crystal & space group & theory & result \\
\hline
Mn5Si3-type V$_{5}$Si$_{3}$ & - & DFT (PBEsol) & unit cell volume 206.0 Å³; number of formula units Z 2 \\
Rb$_{4}$PbU$_{3}$S$_{12}$ & No. 229 & r²SCAN+rVV10 & unit cell volume (40 atoms) 1129 Å³; volume per atom 28.23 Å³ \\
AgMo3O6(PO4)2 & P21/m & r²SCAN+U & unit-cell volume 513.6 Å³; number of formula units Z 2 \\
WMoTe$_{2}$Se$_{2}$ & No. 187 & r²SCAN+rVV10 & unit-cell volume 138.2 Å³; number of formula units Z 1 \\